{"compound": "Al4C2SeS", "space_group": "I-4", "system": "substitutional chromium impurity at the aluminum site", "method": "the study of a defect (r2SCAN, along one configuration coordinate)", "full width at half-maximum (FWHM) of the defect-related PL band at 300 K [eV]": 0.39, "Huang-Rhys factor of the defect": 7.5}